Simulation summary

Formula; Symmetry; Theory; Vibrational entropy at 50 K [J/(mol K)]; Vibrational entropy at 100 K [J/(mol K)]; Vibrational entropy at 200 K [J/(mol K)]; Vibrational entropy at 298 K [J/(mol K)]; Vibrational entropy at 600 K [J/(mol K)]; Vibrational entropy at 1000 K [J/(mol K)]
Mn2TiS4; Imma; DFT (r2SCAN); 17.5; 61.6; 145.6; 206.5; 322.7; 410.9
Bi2CoMnO6; C2/c; r²SCAN+U; 22; 66; 154; 228; 383; 506
HgBeSe2; Pna21; DFT (r2SCAN); 26.4; 59.2; 107.6; 141.6; 207.2; 257.2
NbVF6; P-1; r²SCAN+U; 18.4; 60.0; 140.0; 202.4; 328.8; 428.0
K2CuBr3; Pnma; r²SCAN+rVV10; 49.8; 121.8; 214.8; 273.0; 376.2; 452.4
TaMnFeGe; F-43m; DFT (r2SCAN); 4.4; 24.8; 70.4; 104.8; 170.8; 220.8
Zn2GeAs4; Pnma; DFT (r2SCAN); 29.4; 86.8; 180.6; 243.6; 361.9; 450.1
Li6Sr3Nb2O11; Pmma; DFT (r2SCAN); 20; 88; 257; 409; 741; 1010
RbGdO2; R-3m; DFT (r2SCAN); 12.8; 38.8; 84.0; 117.2; 182.4; 232.4
BaIn2Si3O10; P21/m; DFT (r2SCAN); 21; 75; 189; 286; 507; 696
Bi5Al3Cl12; R-3c; r²SCAN+rVV10; 194; 392; 658; 834; 1166; 1418
YMoB4; Pbam; DFT (r2SCAN); 1.8; 12.6; 45.0; 78.0; 159.6; 229.8